DFT results

Within r2SCAN, the magnesium platinum antimonide Mg₂Pt₈Sb (P4/mmm) is found to have an E_hull of 4 meV per atom, a cohesive energy of 5.24 eV per atom, a density of states at the Fermi level of 0.72 per eV per atom, a bare Sommerfeld coefficient of 18.6 mJ/(mol K²), a crystallographic density D_x of 16.03 g/cc and a formation enthalpy with spin-orbit coupling of -0.527 eV per atom.

In the lab, Mn (P4132) shows a density of 7.29 g/cm³ (β). In the lab, Mn (I-43m) shows a cohesive energy of 66.7 kcal/mol (heat of sublimation). In the lab, Mn (cubic) shows a Sommerfeld coefficient of 14 mJ/(mol K²). Within r2SCAN, Mn (manganese) (P4₁32) is found to have an E_hull of 21 meV per atom, a cohesive energy of 3.21 eV per atom, a density of states at the Fermi level of 0.32 per eV per atom, a bare Sommerfeld coefficient of 0.77 mJ/(mol K²) and a crystallographic density D_x of 6.39 g/cc.

intermetallic Y₄Pd₆Pt₇ (Im-3m) was studied in r2SCAN, where its E_hull equals 79 meV per atom, its cohesive energy equals 5.61 eV per atom, its density of states at the Fermi level equals 0.33 per eV per atom, its bare Sommerfeld coefficient equals 13.1 mJ/(mol K²), its crystallographic density D_x equals 12.89 g/cc and its formation enthalpy with spin-orbit coupling equals -0.833 eV per atom.

the hafnium tantalum carbide Hf₃TaC₄ (R-3m) was studied in r2SCAN, where its E_hull equals 10 meV per atom, its cohesive energy equals 8.20 eV per atom, its density of states at the Fermi level equals 0.20 per eV per atom, its bare Sommerfeld coefficient equals 3.84 mJ/(mol K²), its crystallographic density D_x equals 13.11 g/cc and its formation enthalpy with spin-orbit coupling equals -1.009 eV per atom.